- Al₂ZnY₈ (P1̄), Sr_{Y} (next to 2 Al, 10 Y and 1 Zn), 1 out of 24: HSE12 DOS near EF (about ±0.4 eV) 0.663 states/eV per atom
- Rh₆AlHf₂Sc₃ (Immm), -3.6% (010) biaxial strain, out-of-plane dimension fixed: HSE06 hybrid DFT DOS near EF (about ±0.4 eV) 0.444 states/eV per atom, ΔE vs. the undeformed cell 51.97 meV per atom, mean biaxial stress (tension positive) -15.07 GPa